Calculated properties

SiO2 [P6222] | MS2 | unit cell volume: 123.0 Å³ | number of formula units Z: 3
Fe2O3 [R-3c] | MACE-MPA-0 (machine-learned potential) | unit cell volume (hexagonal axes): 327.2 Å³ | number of formula units Z: 6
HgPtTi [P4/nmm] | DFT-LDA | unit cell volume: 100.8 Å³ | number of atoms in the cell: 6 | volume per atom: 16.80 Å³
InCu4Sc [F-43m] | r2SCAN+rVV10 | unit cell volume: 340.8 Å³ | number of atoms in the cell: 24 | volume per atom: 14.20 Å³
Zn4Ag2Cu2Li [Immm] | HSE03 | unit cell volume (18 atoms): 262.9 Å³ | volume per atom: 14.61 Å³
Ga2La [P6/mmm] | DFT-LDA | unit cell volume (Z = 1): 67.72 Å³
K4Si23 clathrate | PBE0 | unit cell volume (Z = 2): 1084 Å³
BaCaZnMg [F-43m] | vdW-DF-cx | unit cell volume: 501.9 Å³ | number of atoms in the cell: 16 | volume per atom: 31.37 Å³